{"compound": "CaNiSb", "space_group": "Pnma, #62", "method": "r²SCAN", "unit cell volume [Å³]": 247.2, "number of formula units Z": 4}
{"compound": "ZnPbSb2", "space_group": "I-42d, #122", "method": "HSE", "unit cell volume [Å³]": 529.5, "number of atoms in the cell": 16}
{"compound": "NaLaO2", "space_group": "R-3m, #166", "method": "GGA-PBEsol", "unit cell volume (hexagonal axes) [Å³]": 190.7, "number of formula units Z": 3, "volume per atom [Å³]": 15.89}
{"compound": "W4TaN5", "space_group": "P-6m2, #187", "method": "WC", "unit cell volume [Å³]": 102.2, "number of formula units Z": 1}
{"compound": "HfZr3C2", "space_group": "P4332, #212", "method": "r²SCAN", "volume of the conventional unit cell [Å³]": 826.1, "number of formula units Z": 8, "volume per atom [Å³]": 17.21}
{"compound": "Ag7Si", "space_group": "Fm-3m, #225", "method": "GFN1-xTB (tight binding)", "unit cell volume [Å³]": 586.9, "number of formula units Z": 4, "volume per atom [Å³]": 18.34}
{"compound": "BaYCu2Si2", "space_group": "P-3m1, #164", "method": "GGA-PBEsol", "unit cell volume (6 atoms) [Å³]": 124.8}
{"compound": "Ga2AlAsSb2", "space_group": "Imm2, #44", "method": "LDA", "unit-cell volume [Å³]": 311.8, "number of formula units Z": 2, "volume per atom [Å³]": 25.98}
{"compound": "In2NP", "space_group": "P3m1, #156", "method": "LDA", "unit cell volume [Å³]": 78.50, "number of formula units Z": 1}
{"compound": "Sr18Fe6Ru3O34", "space_group": "C2/m, #12", "method": "r2SCAN+U", "volume of the conventional unit cell [Å³]": 1717, "number of formula units Z": 2}
{"compound": "AgInSTe", "space_group": "R3m, #160", "method": "r²SCAN", "volume of the conventional unit cell (hexagonal axes, Z = 3) [Å³]": 353.5}
{"compound": "Mg3BN3", "space_group": "P4/mmm, #123", "method": "MS1", "cell volume V [Å³]": 74.88, "number of atoms in the cell": 7}
{"compound": "TaNbPd2", "space_group": "P4/mmm, #123", "method": "r²SCAN", "cell volume V [Å³]": 64.28, "number of formula units Z": 1}
{"compound": "NbNiSi", "space_group": "P63mc", "method": "r²SCAN", "unit cell volume (6 atoms) [Å³]": 82.43}
{"compound": "MnCoAl2", "space_group": "P4/mmm", "method": "r²SCAN", "unit cell volume [Å³]": 50.00, "number of formula units Z": 1}
{"compound": "BaH2I", "space_group": "Fmmm", "method": "r2SCAN+rVV10", "unit-cell volume (Z = 8) [Å³]": 818.2, "volume per atom [Å³]": 25.57}
{"compound": "BaGe2", "space_group": "P-3m1", "method": "HISS", "cell volume V (Z = 1) [Å³]": 82.54}
{"compound": "ZnS", "space_group": "R3m, #160", "method": "r2SCAN+rVV10", "cell volume (hexagonal axes, 96 atoms) [Å³]": 1857}
{"compound": "UAgAl", "space_group": "P63/mmc, #194", "method": "SevenNet-l3i5 (machine-learned potential)", "conventional cell volume (6 atoms) [Å³]": 119.6}
{"compound": "WPd2Pt6", "space_group": "Immm, #71", "method": "PET-OMAD-S (machine-learned potential)", "unit cell volume [Å³]": 267.8, "number of atoms in the cell": 18, "volume per atom [Å³]": 14.88}
{"compound": "LiFeCr2O8", "space_group": "P-4, #81", "method": "PBE0", "volume of the conventional unit cell (Z = 1) [Å³]": 257.4}
{"compound": "HfTi3SiC2", "space_group": "Cmcm, #63", "method": "GGA-PBEsol", "cell volume [Å³]": 366.7, "number of formula units Z": 4}
{"compound": "CoBe3", "space_group": "I4/mmm", "method": "r2SCAN+rVV10", "unit cell volume [Å³]": 66.32, "number of atoms in the cell": 8}
{"compound": "PbRh3O6", "space_group": "Cmmm", "method": "r²SCAN", "conventional cell volume [Å³]": 233.2, "number of formula units Z": 2}
{"compound": "In2Ga3AsBi4", "space_group": "Imm2", "method": "GGA-PBEsol", "unit-cell volume [Å³]": 642.8, "number of atoms in the cell": 20, "volume per atom [Å³]": 32.14}
{"compound": "Ce2ZnSb4", "space_group": "P-4m2, #115", "method": "r2SCAN+rVV10", "unit cell volume [Å³]": 192.5, "number of formula units Z": 1}
{"compound": "WMoS2Se2", "space_group": "P-6m2, #187", "method": "PBE+D3(BJ)", "unit cell volume [Å³]": 111.0, "number of atoms in the cell": 6}
{"compound": "LuIn3", "space_group": "Pm-3m, #221", "method": "r²SCAN", "unit cell volume [Å³]": 94.91, "number of formula units Z": 1}
{"compound": "HfZrPdAl", "space_group": "F-43m, #216", "method": "GGA-PBE", "volume of the conventional unit cell (16 atoms) [Å³]": 297.0, "volume per atom [Å³]": 18.56}
{"compound": "YOs2", "space_group": "Fd-3m, #227", "method": "r²SCAN", "volume of the unit cell [Å³]": 429.6, "number of formula units Z": 8}
{"compound": "Mg6HfO8", "space_group": "Fm-3m, #225", "method": "r²SCAN", "unit cell volume (60 atoms) [Å³]": 628.2}
{"compound": "Cs2SrTe2", "space_group": "Ibam, #72", "method": "r²SCAN", "cell volume V (20 atoms) [Å³]": 1089, "volume per atom [Å³]": 54.44}